## monoclinic V₂MnCrO₈ (space group C2/m)
PBE+U results
volume of the conventional unit cell: 599.5 Å³
number of formula units Z: 4

## monoclinic CuMg₅ (space group C2/m)
r²SCAN results
unit cell volume (12 atoms): 239.9 Å³

## monoclinic PdIrSr₄ (space group C2/c)
r²SCAN results
unit cell volume (Z = 4): 786.2 Å³

## Cd2HgSe2Te (space group Cm)
Stillinger-Weber (force field) results
cell volume V (Z = 4): 713.8 Å³
volume per atom: 29.74 Å³

## orthorhombic SnTi₂O₆ (space group C222)
SevenNet-0+D3(BJ) (machine-learned potential) results
unit-cell volume (18 atoms): 379.1 Å³

## Dy3MgIn (space group Cmcm)
r²SCAN results
conventional cell volume: 554.4 Å³
number of formula units Z: 4

## orthorhombic TiGe (space group Pnma)
GGA-PBEsol results
cell volume (8 atoms): 124.9 Å³
volume per atom: 15.62 Å³

## triclinic V₁₂La₁₁O₃₆ (space group P1)
r2SCAN+U results
unit-cell volume: 714.5 Å³
number of atoms in the cell: 59
volume per atom: 12.11 Å³

## trigonal Al₂TeSe (space group P3m1)
rev-vdW-DF2 results
unit cell volume: 449.9 Å³
number of formula units Z: 4

## orthorhombic ZnGeO₃ (zinc metagermanate) (space group Amm2)
SevenNet-l3i5 (machine-learned potential) results
volume of the conventional unit cell (Z = 2): 148.6 Å³
volume per atom: 14.86 Å³

## tetragonal Co₂Ti (space group I4₁/amd)
EAM (force field) results
unit cell volume (24 atoms): 315.3 Å³
volume per atom: 13.14 Å³

## cubic YSr₃O (space group Pm3̄m)
SevenNet-l3i5 (machine-learned potential) results
unit-cell volume: 159.7 Å³
number of formula units Z: 1